Within r²SCAN with HSE06 band edges, the Li(i) defect in lithium rhenium oxide (Li5ReO6) (C2/m) (remark: further charges may be stable) is found to have an unpaired electron count at charge +1 of 0.00 and an unpaired electron count at charge 0 of 1.
The F(Se) defect in ordered W0.5Mo0.5Se2 (Cmm2) (4e site (0, 0.12, 0.33)) was studied in r²SCAN+rVV10 with HSE06 band edges, where its unpaired electron count at charge +1 equals 0.00 and its unpaired electron count at charge 0 equals 1.
The Va(Na) defect in NaLi3SiO4 (I41/a) was studied in r²SCAN with HSE06 band edges (remark: further charges may be stable), where its unpaired electron count at charge 0 equals 1 and its unpaired electron count at charge -1 equals 0.00.
The Va(Ga) defect in ordered Ga0.5Al0.5Sb (P-4m2) was studied in r²SCAN+rVV10 with HSE06 band edges, where its unpaired electron count at charge +1 equals 0.00, its unpaired electron count at charge -1 equals 0.00, its unpaired electron count at charge -2 equals 1 and its unpaired electron count at charge -3 equals 0.00.
The Va(O) defect in ordered Hf0.5Zr0.5O2 (P-1) (2i site at (0.43, 0.17, 0.34)) was studied in r²SCAN with HSE06 band edges (remark: further charges may be stable), where its unpaired electron count at charge +2 equals 0.00, its unpaired electron count at charge +1 equals 1 and its unpaired electron count at charge 0 equals 0.00.
The Al(Si) defect in orthorhombic MgSiN2 was studied in r²SCAN with HSE06 band edges (remark: further charges may be stable), where its unpaired electron count at charge 0 equals 1 and its unpaired electron count at charge -1 equals 0.00.
The Va(Si) defect in BaSiO3 (R-3m) (6c (0, 0, 0.38)) was studied in r²SCAN with HSE06 band edges, where its unpaired electron count at charge +2 equals 0.00, its unpaired electron count at charge 0 equals 0.00, its unpaired electron count at charge -2 equals 2, its unpaired electron count at charge -3 equals 1 and its unpaired electron count at charge -4 equals 0.00.
The Va(P) defect in B3 AlP was studied in r²SCAN with HSE06 band edges, where its unpaired electron count at charge +3 equals 0.00, its unpaired electron count at charge +2 equals 1, its unpaired electron count at charge +1 equals 0.00, its unpaired electron count at charge 0 equals 1 and its unpaired electron count at charge -1 equals 0.00.
Within r²SCAN with HSE06 band edges, the C(P) defect in BaZnPF (P4/nmm) (remark: further charges may be stable) is found to have an unpaired electron count at charge 0 of 1 and an unpaired electron count at charge -1 of 0.00.
The Va(Li) defect in LiAsF6 (R-3) was studied in r²SCAN with HSE06 band edges (remark: further charges may be stable), where its unpaired electron count at charge 0 equals 1 and its unpaired electron count at charge -1 equals 0.00.
Within r²SCAN with HSE06 band edges, the Va(Rb) defect in rubidium lithium molybdenum oxide (RbLiMoO4) (Cc) (remark: further charges may be stable) is found to have an unpaired electron count at charge 0 of 1 and an unpaired electron count at charge -1 of 0.00.
The Bi(Pb) defect in lead zirconium oxide (PbZrO3) (Pbam) (site multiplicity 4, Wyckoff letter h, frac. coords 0.19 0.12 0.5) was studied in r²SCAN with HSE06 band edges, where its unpaired electron count at charge +1 equals 0.00, its unpaired electron count at charge 0 equals 1, its unpaired electron count at charge -1 equals 0.00 and its unpaired electron count at charge -3 equals 0.00.
Interstitial Mg in Mg4Te3S (Pmn21) was studied in r²SCAN+rVV10 with HSE06 band edges (remark: further charges may be stable), where its unpaired electron count at charge +2 equals 0.00, its unpaired electron count at charge +1 equals 1 and its unpaired electron count at charge 0 equals 0.00.
Within r²SCAN with HSE06 band edges, the N(Ge) defect in orthorhombic MgGeN2 (Pna21) is found to have an unpaired electron count at charge +1 of 0.00, an unpaired electron count at charge 0 of 1 and an unpaired electron count at charge -1 of 0.00.
Mg vacancy in Li2MgBr4 (Cmmm) was studied in r²SCAN with HSE06 band edges, where its unpaired electron count at charge +2 equals 0.00, its unpaired electron count at charge +1 equals 1, its unpaired electron count at charge 0 equals 0.00, its unpaired electron count at charge -1 equals 1 and its unpaired electron count at charge -2 equals 0.00.
The Va(Ba) defect in barium indium oxide (Ba2In2O5) (Ima2) was studied in r²SCAN with HSE06 band edges (remark: further charges may be stable), where its unpaired electron count at charge -1 equals 1 and its unpaired electron count at charge -2 equals 0.00.